Simulation summary

orthorhombic NiFeSi (Pnma) by r2SCAN meta-GGA => total spin moment per formula unit 0.00 μB
UV2O8 (Pnma) by r²SCAN+rVV10 => M_tot per f.u. 0.00 Bohr magnetons
triclinic HgCuNa2F8 (P-1) by r2SCAN meta-GGA => M_tot per f.u. 1.00 Bohr magnetons
hexagonal Pd3Co2Ge3 (P63/mcm) by r2SCAN meta-GGA => total spin moment 1.41 μB per formula unit